Simulation summary

When the (101) face of BeZnSi₂As₄ [I4̄, No. 82] (a half-occupied layer of As termination above Be, from the bulk band edges) is calculated with DFT (r2SCAN), the surface electron affinity is 3.88 eV.